rhombohedral magnesium bichromate (MgCr<sub>2</sub>O<sub>7</sub>) (R-3m) | HSE06 hybrid DFT | calculated band gap 3.62 eV
Li2WO4-IV (C2/c) | HSE06 hybrid DFT | calculated band gap 5.27 eV; vs lab value: Li2WO4 (R-3): optical gap 3.5 eV (indirect allowed Tauc fit, UV-Vis Kubelka-Munk Tauc plot)
rhombohedral Ga<sub>5</sub>N<sub>2</sub>As<sub>2</sub>Sb (R3m), (0001) biaxial strain, ε = +1% | GGA-PBEsol | calculated band gap 0.00 eV
orthorhombic K<sub>3</sub>TiTe<sub>3</sub> (Cmce) | HSE06 hybrid DFT | calculated band gap 2.20 eV
rhombohedral Ca<sub>3</sub>LaPd<sub>8</sub> (R3m) | r2SCAN meta-GGA | calculated band gap 0.00 eV
chalcopyrite silver thioaluminate | HSE06 hybrid DFT | calculated band gap 3.18 eV; vs lab value: band gap 3.13 eV (chalcopyrite)
Cu2ZnGeS4 (Ama2) | HSE06 hybrid DFT | calculated band gap 1.68 eV; vs lab value: Cu2ZnGeS4 (orthorhombic, Pmn21): band gap 2.1 eV
triclinic FeNi<sub>3</sub>Ir<sub>2</sub> (P-1) | r2SCAN meta-GGA | calculated band gap 0.00 eV
rhombohedral Sm<sub>6</sub>BeI<sub>12</sub> (R-3) | r2SCAN meta-GGA (remark: 4f levels left out) | calculated band gap 0.49 eV
monoclinic KCdPu<sub>2</sub>Br<sub>8</sub> (P2/m) | HSE06 hybrid DFT | calculated band gap 0.10 eV
tetragonal ordered Sn<sub>0.25</sub>Ge<sub>0.75</sub>S<sub>2</sub> (P-4) | GW (G₀W₀@r2SCAN) | calculated band gap 3.76 eV
Hg₃USe₂F₆ (C2/m, monoclinic) | HSE06 hybrid DFT | calculated band gap 0.71 eV